Simulation summary

| crystal | symmetry | system | functional | remark | result |
|---|---|---|---|---|---|
| orthorhombic Bi1 In1 O3 (001) surface | #62 | film 5.6 angstroms in thickness | HSE | - | theoretical band gap Eg 3.66 eV |
| monoclinic Cl5 Na1 Tl1 Y1 | #15 | - | r2SCAN+rVV10 | - | zz component of the Na electric-field-gradient tensor in its principal axis system 0.69 ×10²¹ V/m²; EFG asymmetry parameter η at the Na site 0.65; magnitude of the Na quadrupole coupling constant 1.72 MHz; frequency of the uppermost Na NQR line 0.920 MHz; zz component of the Tl electric-field-gradient tensor in its principal axis system -12.1 ×10²¹ V/m²; EFG asymmetry parameter η at the Tl site 0.39 |
| Al₀.₈₇₅Ga₀.₁₂₅As₀.₉₃₇₅P₀.₀₆₂₅/Ge₀.₉₆₈₇₅Si₀.₀₃₁₂₅ interface on Ge(110) | - | - | HSE06+SOC | this method failed a lab check: barrier for electrons | conduction-band edge of Ge0.96875Si0.03125 above that of Al0.875Ga0.125As0.9375P0.0625 -0.068 eV |
| hexagonal Ca2 Ga6 La1 | #191 | - | r²SCAN | - | shortest Ga–Ga distance 2.44 Å; minimum Ca–Ga interatomic distance 3.32 Å; minimum La–Ga interatomic distance 3.32 Å |
| SmMgPt | P-62m | - | r²SCAN | - | shear modulus μ 23.0 GPa; modulus of elasticity in tension 63.3 GPa; Poisson's ratio 0.38; crystallographic density Dx 9.32 g/cm^3; incompressibility K 86.7 GPa; universal anisotropy factor AU 0.20 |
| orthorhombic Cr2 S4 V1 | #55 | - | r²SCAN | - | mean atoms-in-molecules (AIM) charge on Cr 1.34 e; mean atoms-in-molecules (AIM) charge on V 1.44 e; mean atoms-in-molecules (AIM) charge on S -1.03 e |
| orthorhombic Ga3 N2 Sc7 | #65 | - | r²SCAN | metallic, and in good metals electrons carry most of the heat | Pugh's ductility index (B/G) 1.42; longitudinal wave velocity 6.67 km/s; transverse wave speed cT 4.02 km/s; average sound speed v_avg 4.44 km/s; TD 513 K; amorphous limit of the lattice thermal conductivity 1.2 W m-1 K-1 |
| orthorhombic In1 Mg1 Sb1 | #62 | - | r2SCAN+rVV10 | without LO-TO splitting | highest-frequency Γ mode without LO–TO splitting 247 1/cm |
| monoclinic Ca4 P8 Sr1 | #12 | P-site Ge, Wyckoff 4i, x = 0.45, y = 0, z = 0.34, growth conditions giving the defect its lowest formation energy | r2SCAN with HSE06 band edges | further charges may be stable | defect formation energy ΔHD,q (q = +1, EF = EV) 0.82 eV; defect formation energy ΔHD,q (q = -1, EF = EV) 1.11 eV |
| monoclinic C₁₀H₁₀Br₂Cl₄N₂O₂U | #12 | - | r2SCAN shifted to the HSE06 gap+SOC | - | long-wavelength limit of the optical refractive index n∞ 1.73; high-frequency dielectric constant ε∞ 3.01; 589 nm refractive index 1.77; long-wavelength birefringence 0.296; 589 nm birefringence 0.315; Abbe value 27 |
| Ca2HgSb | Amm2 | 121Sb Mössbauer spectrum | r2SCAN+rVV10 | - | antimony isomer shift referenced to InSb 1.11 mm/s; Sb quadrupole coupling constant 5.70 mm/s; zz component of the Sb electric-field-gradient tensor in its principal axis system -13.0 ×10²¹ V/m²; EFG asymmetry parameter η at the Sb site 0.04 |
| SrMgFe2Ti2(PO4)6 | R3 | - | r2SCAN+U | - | mean atomic volume 12.7 Å³ per atom |